At the Stillinger-Weber (force field) level, Cd<sub>2</sub>TeS (P-4m2) shows a unit cell volume of 116.5 Å³, a number of atoms in the cell of 4 and a volume per atom of 29.13 Å³. According to PBEsol, CsCl-type ThBi has a cell volume V (Z = 1) of 58.70 Å³. At the LDA level, HfTi<sub>2</sub>Sn (Pmmm) shows a cell volume V (4 atoms) of 72.25 Å³. At the r2SCAN level, Ta4VGeC4 (P3m1) shows a cell volume V of 118.7 Å³ and a number of formula units Z of 1. At the HISS level, AlIn<sub>3</sub>P<sub>2</sub>AsSb (P1) shows a volume of the conventional unit cell of 212.1 Å³, a number of formula units Z of 1 and a volume per atom of 26.51 Å³. According to r2SCAN+D4+SOC, FrLi3S2 (P-3m1) has a conventional cell volume (Z = 1) of 197.0 Å³. According to r2SCAN, Ti3SnC (Cmcm) has a cell volume V of 308.4 Å³, a number of formula units Z of 4 and a volume per atom of 15.42 Å³. At the PBEsol level, Mn<sub>3</sub>Sb<sub>2</sub> (R-3m) shows a conventional cell volume (hexagonal axes) of 479.8 Å³ and a number of formula units Z of 6. At the r2SCAN level, RbGdPt<sub>6</sub>B<sub>2</sub> (P6/mmm) shows a unit cell volume of 211.6 Å³, a number of atoms in the cell of 10 and a volume per atom of 21.16 Å³. According to PET-MAD-S 1.6 (machine-learned potential), Ga<sub>3</sub>Al<sub>2</sub>P<sub>5</sub> (R3m) has a volume of the conventional unit cell (hexagonal axes) of 610.5 Å³, a number of formula units Z of 3 and a volume per atom of 20.35 Å³. According to r2SCAN, Ca<sub>2</sub>IrZn<sub>6</sub> (P-3m1) has a unit cell volume of 160.0 Å³ and a number of atoms in the cell of 9. According to CHGNet 0.3.0 (machine-learned potential), InGaO<sub>3</sub> (Cm) has a unit cell volume (Z = 4) of 251.8 Å³. According to LDA, Ge<sub>2</sub>H<sub>2</sub>Cl<sub>4</sub> (P2<sub>1</sub>/c) has a unit-cell volume of 319.9 Å³ and a number of atoms in the cell of 16. According to r2SCAN, InGaSe<sub>3</sub> (P6<sub>3</sub>/mmc) has a unit cell volume of 248.9 Å³, a number of formula units Z of 2 and a volume per atom of 24.89 Å³. At the r2SCAN level, CsK<sub>2</sub>Br<sub>3</sub> (Immm) shows a unit cell volume of 486.9 Å³, a number of atoms in the cell of 12 and a volume per atom of 40.57 Å³. At the r2SCAN+U level, Rb<sub>7</sub>Mn<sub>2</sub>F<sub>11</sub> (I4/mmm) shows a unit-cell volume of 775.6 Å³ and a number of formula units Z of 2.